First-principles data

## tetragonal Ti<sub>3</sub>La<sub>2</sub>K<sub>2</sub>O<sub>10</sub> [I4/mmm, tetragonal], p-type conduction
HSE06 + SOC results
Seebeck coefficient at 300 K (doping 1e+18 per cm³): 740 μV/K
Seebeck coefficient at 300 K (doping 1e+19 per cm³): 542 μV/K
Seebeck coefficient at 300 K (doping 1e+20 per cm³): 344 μV/K
Seebeck coefficient at 300 K (doping 1e+21 per cm³): 154 μV/K

## trigonal GaGeAsS [P3m1, trigonal], conduction-band electrons
HSE06 + SOC results
Seebeck coefficient at 300 K (doping 1e+18 per cm³): -465 μV/K
Seebeck coefficient at 300 K (doping 1e+19 per cm³): -288 μV/K
Seebeck coefficient at 300 K (doping 1e+20 per cm³): -149 μV/K
Seebeck coefficient at 300 K (doping 1e+21 per cm³): -52 μV/K